When FeIrZn (Imm2) is calculated with r2SCAN, the energy above the convex hull is 94 meV atom⁻¹, the cohesive energy is 4.57 eV per atom, the density of states at the Fermi energy is 0.61 per eV per atom, the bare Sommerfeld coefficient is 4.29 mJ/(mol K²), the ρ is 12.89 g/cm³ and the ΔHf (incl. SOC) is -0.138 eV per atom. We ran r2SCAN on the V-Cr-Ir compound V6Cr5Ir (Immm, no. 71) and found that its energy above the convex hull is 34 meV atom⁻¹, its cohesive energy is 4.55 eV per atom, its density of states at the Fermi energy is 0.59 per eV per atom, its bare Sommerfeld coefficient is 16.6 mJ/(mol K²), its ρ is 8.15 g/cm³ and its ΔHf (incl. SOC) is -0.169 eV per atom.